Computed values

[r2SCAN with the coupling to phonons] Ti3N2 (R-3c, No. 167): linear specific heat coefficient γel (r2SCAN, incl. any SOC correction) = 6.08 mJ/(mol K²)
[r2SCAN with the coupling to phonons] Zr4NbN4 (I4/m, No. 87): linear specific heat coefficient γel (r2SCAN, incl. any SOC correction) = 10.19 mJ/(mol K²)
[r2SCAN with the coupling to phonons] MoZn3 (I4/mmm, No. 139), spin-orbit: if heavy: linear specific heat coefficient γel (r2SCAN, incl. any SOC correction) = 5.51 mJ/(mol K²)
[r2SCAN with the coupling to phonons] Ho4BS3 (Cmmm, No. 65): linear specific heat coefficient γel (r2SCAN, incl. any SOC correction) = 5.54 mJ/(mol K²)
[Eliashberg theory (on r2SCAN's linear response, with PBEsol's spin-orbit correction)] In4SbSe3 (I4/mmm, No. 139): linear specific heat coefficient γel (r2SCAN, incl. any SOC correction) = 11.57 mJ/(mol K²), anisotropic Eliashberg Tc with the r2SCAN functional (incl. SOC correction, if any) = 4.2 K, electron-phonon coupling constant = 0.79, isotropic Eliashberg Tc = 4.1 K, relative spread of the superconducting gap over the Fermi surface (r2SCAN, with any SOC correction) = 34 %, clean-limit λL (r2SCAN, SOC-corrected where applicable) = 49 nm